Calculated properties

RbOH (space group Cmc21) / r2SCAN / highest LO frequency of the IR-active modes 3612 cm⁻¹
BaPdO3 (space group P63mc) / r2SCAN / highest LO frequency of the IR-active modes 618 cm⁻¹